Within r2SCAN+rVV10, InNb2S4 (indium niobium sulfide) [Imm2, No. 44] is found to have a magnetic moment of 0.00 μB per formula unit.
ZnTe (zinc telluride) [P6422, No. 181] was studied in PBE, where its magnetic moment equals 0.00 μB per formula unit.
Cs4RbU3O12 (cesium rubidium uranium oxide) [Im-3m, No. 229] was studied in r2SCAN, where its magnetic moment equals 1.0 μB per formula unit.
Within r2SCAN, VCrC2 [R-3m] is found to have a magnetic moment of 0.00 μB per formula unit.
Within r2SCAN, CsPdCrF6 (cesium palladium chromium fluoride) [Imma, No. 74] (remark: another spin order may be lower) is found to have a magnetic moment of 1.00 μB per formula unit.
Y3Co7Ir2 intermetallic [R-3m, No. 166] was studied in HSE06 (remark: another spin order may be lower), where its magnetic moment equals 12.44 μB per formula unit.
Within HSE06, CeRuSbO [P4/nmm] (remark: another spin order may be lower) is found to have a magnetic moment of 0.99 μB per formula unit.
RbKNaCuF6 [F-43m, No. 216] was studied in HSEsol (remark: another spin order may be lower), where its magnetic moment equals 2.0 μB per formula unit.